Simulation summary

Compound  Space group  Method  Result
HgLaCsTe₃  Cmcm  r2SCAN+rVV10  E_hull 0.0 meV/atom; E_coh per atom 3.47 eV/atom; D_calc 6.09 g/cm^3; formation energy E_f calculated with spin–orbit coupling (SOC) -1.269 eV/atom
Li2NpF8  I4/mmm  r²SCAN  VB effective density of states at 300 K 8.5e+20 per cm³; VB1–VB2 splitting in the spin channel of the VBM 1.18 eV; separation of the valence-band edges of the two spin channels 1.19 eV
GaHf₂C  R3̄m  GGA-PBEsol  volume per atom 16 A^3/atom
RbRhSe2  R3m  PET-OMAD-S (machine-learned potential)  bulk elastic modulus 58 GPa